Computed values

- α-PbO2-type SnO2 (Pbcn): r2SCAN with independent particles and G0W0's gap, at 589 nm Δn at 589 nm (for hν < direct E_g) 0.034, n at 589 nm (for ħω < direct E_g) 1.96